First-principles data

r²SCAN+U run on 2H-AgFeO2 in P63/mmc finished: silver electric field gradient (Vzz) = -18.0 ×10²¹ V/m², quadrupole asymmetry parameter for silver = 0.00, iron electric field gradient (Vzz) = 3.44 ×10²¹ V/m², quadrupole asymmetry parameter for iron = 0.02, oxygen electric field gradient (Vzz) = 4.12 ×10²¹ V/m², quadrupole asymmetry parameter for oxygen = 0.02
DFT-r2SCAN run on Eu3Rh in Pnma finished: rhodium electric field gradient (Vzz) = 4.17 ×10²¹ V/m², quadrupole asymmetry parameter for rhodium = 0.61
DFT-r2SCAN run on YAg₂GeSe₄ in Cm finished: yttrium electric field gradient (Vzz) = -1.67 ×10²¹ V/m², quadrupole asymmetry parameter for yttrium = 0.55, germanium electric field gradient (Vzz) = -5.82 ×10²¹ V/m², quadrupole asymmetry parameter for germanium = 0.22, Ge quadrupolar coupling constant CQ (absolute value) = 27.6 MHz, highest NQR transition frequency for Ge = 4.58 MHz
DFT-r2SCAN run on bismuth zinc iridium oxide BiZn₂IrO₈ in Cmmm finished: bismuth electric field gradient (Vzz) = 51.5 ×10²¹ V/m², quadrupole asymmetry parameter for bismuth = 0.91, Bi quadrupolar coupling constant CQ (absolute value) = 526 MHz, highest NQR transition frequency for Bi = 81.5 MHz, zinc electric field gradient (Vzz) = -2.79 ×10²¹ V/m², quadrupole asymmetry parameter for zinc = 0.98
r²SCAN+rVV10 run on 3R-Nb₂CS₂ finished: niobium electric field gradient (Vzz) = -2.95 ×10²¹ V/m², quadrupole asymmetry parameter for niobium = 0.00, Nb quadrupolar coupling constant CQ (absolute value) = 22.8 MHz, highest NQR transition frequency for Nb = 3.81 MHz, carbon electric field gradient (Vzz) = 0.20 ×10²¹ V/m², quadrupole asymmetry parameter for carbon = 0.00
r²SCAN+U run on cobalt rhodium niobium oxide CoRhNbO₆ in P4₂nm finished: niobium electric field gradient (Vzz) = -0.41 ×10²¹ V/m², quadrupole asymmetry parameter for niobium = 0.54, Nb quadrupolar coupling constant CQ (absolute value) = 3.21 MHz, highest NQR transition frequency for Nb = 0.522 MHz
r²SCAN+rVV10 run on bismuth zinc titanate in Cm finished: zinc electric field gradient (Vzz) = 1.91 ×10²¹ V/m², quadrupole asymmetry parameter for zinc = 0.71, Zn quadrupolar coupling constant CQ (absolute value) = 5.63 MHz, highest NQR transition frequency for Zn = 1.56 MHz, titanium electric field gradient (Vzz) = 0.87 ×10²¹ V/m², quadrupole asymmetry parameter for titanium = 0.84
DFT-r2SCAN run on NbFe4Au in F-43m finished: niobium electric field gradient (Vzz) = 0.00 ×10²¹ V/m², iron electric field gradient (Vzz) = -7.79 ×10²¹ V/m², quadrupole asymmetry parameter for iron = 0.00, gold electric field gradient (Vzz) = 0.00 ×10²¹ V/m²